First-principles data

Within DFT-r2SCAN, Mn1 Pt5 Zn6 in No. 65 is found to have a states at Fermi level with spin-orbit coupling of 0.26 per eV per atom and a cohesive energy with spin-orbit coupling of 3.70 eV/atom. Within DFT-r2SCAN, As4 Au3 La2 Pd1 in No. 115 is found to have a states at Fermi level with spin-orbit coupling of 0.31 per eV per atom. Ga1 Sn2 Sr2 in No. 12 was studied in DFT-r2SCAN, where its states at Fermi level with spin-orbit coupling equals 0.23 per eV per atom. HfTiCSb in P63mc was studied in DFT-r2SCAN, where its states at Fermi level with spin-orbit coupling equals 0.55 per eV per atom. Ba2 Bi1 Ga3 Pt4 in No. 115 was studied in DFT-r2SCAN, where its states at Fermi level with spin-orbit coupling equals 0.42 per eV per atom. Within DFT-r2SCAN, Ga1 Sn1 V6 in No. 38 is found to have a states at Fermi level with spin-orbit coupling of 0.72 per eV per atom. Within DFT-r2SCAN, Ca2 Pt2 Sn3 in No. 12 is found to have a states at Fermi level with spin-orbit coupling of 0.41 per eV per atom. ScPtZn11 in C2/m was studied in DFT-r2SCAN, where its states at Fermi level with spin-orbit coupling equals 0.34 per eV per atom and its cohesive energy with spin-orbit coupling equals 2.21 eV/atom. ordered Sn<sub>0.5</sub>Ge<sub>0.5</sub>As<sub>0.5</sub>P<sub>0.5</sub> in No. 156 was studied in r²SCAN+rVV10, where its states at Fermi level with spin-orbit coupling equals 0.019 per eV per atom. Ni5 Ta1 Zn2 in No. 139 was studied in DFT-r2SCAN, where its states at Fermi level with spin-orbit coupling equals 0.32 per eV per atom and its cohesive energy with spin-orbit coupling equals 4.47 eV/atom. Within DFT-r2SCAN, Fe1 Ir4 Sn1 Zn2 in No. 123 is found to have a states at Fermi level with spin-orbit coupling of 0.21 per eV per atom. Bi1 Ir1 Y1 in No. 189 was studied in DFT-r2SCAN, where its states at Fermi level with spin-orbit coupling equals 0.54 per eV per atom. V2 W5 in No. 12 was studied in DFT-r2SCAN, where its states at Fermi level with spin-orbit coupling equals 0.41 per eV per atom and its cohesive energy with spin-orbit coupling equals 6.83 eV/atom. Al1 Ga3 Ir1 Sr1 in No. 51 was studied in DFT-r2SCAN, where its states at Fermi level with spin-orbit coupling equals 0.24 per eV per atom. Within DFT-r2SCAN, Ni1 P1 Te1 in No. 31 is found to have a states at Fermi level with spin-orbit coupling of 0.54 per eV per atom. Within DFT-r2SCAN, Ti3IrCu2 in Cmmm is found to have a states at Fermi level with spin-orbit coupling of 0.75 per eV per atom and a cohesive energy with spin-orbit coupling of 5.09 eV/atom.